DFT results

HSE06 run on Cs2CuInCl6 (Fm-3m) finished: theoretical E_g (direct) = 1.53 eV, theoretical SOC-corrected band gap = 1.51 eV, density = 3.96 g/cm³, decomposition energy (negative if stable) = 41 meV atom⁻¹
r²SCAN+rVV10 shifted to the HSE06 gap run on YPb2TlBr8 (#10) finished: direct optical absorption onset E_onset at 1 μm⁻¹ = 3.94 eV, theoretical absorption edge offset above E_g = 0.51 eV, direct optical absorption onset E_onset at 10 μm⁻¹ = 4.29 eV, α_direct at λ = 589 nm = 0.00 per μm, ideal solar cell efficiency η (thickness L = 0.5 μm, direct absorption) = 0.1 %
r²SCAN run on ZnMgSiO4 (#12), neutral V_Mg defect (site 1 of 2), periodic cell with 28 atoms finished: avg. 1NN radial relaxation around the defect (+ outward, − inward) = 0.127 Å, max. displacement of host atoms = 0.142 Å
r²SCAN run on Sc6Ge2As3Te (#12) finished: Sc 3d orbital occupancy per atom = 1.8, DOS-weighted average of E − E_F over occupied Sc 3d states = -2.09 eV, Ge 4s orbital occupancy per atom = 1.5, DOS-weighted average of E − E_F over occupied Ge 4s states = -7.89 eV, Ge 4p orbital occupancy per atom = 3.3, DOS-weighted average of E − E_F over occupied Ge 4p states = -1.43 eV
r²SCAN run on ZnRhV (#129), (101) surface plane, top layer half a layer of Rh, then VZn finished: surface relaxation Δz of the outer Rh atoms (relative to the slab center, outward positive) = -0.09 Å
PBEsol run on AlTlMn4 (#65) finished: lowest zone-center optical phonon frequency (negative if imaginary) = 116.4 cm^-1
r²SCAN run on TaAsTe (Immm) finished: B_0 = 104 GPa
HSE06 run on Be2SnSiSb4 (I-4) finished: V/N = 26.1 Å3/atom